{"compound": "niobium molybdenum sulfide NbMo6S8", "space_group": "P1", "method": "r2SCAN", "atomic volume [Å³/atom]": 19}
{"compound": "half-Heusler HoNiSb", "method": "r2SCAN", "rms atomic displacement of holmium per Cartesian direction at 298 K [Å]": 0.070, "rms atomic displacement of nickel per Cartesian direction at 298 K [Å]": 0.081, "rms atomic displacement of antimony per Cartesian direction at 298 K [Å]": 0.068}